First-principles data

Crystal, Symmetry, Theory, Theoretical band gap [eV], experimental value
cesium monoxide (Cs2O), Fd-3m, HSE06, 2.19, Cs2O (R-3m): band gap = 2.0 eV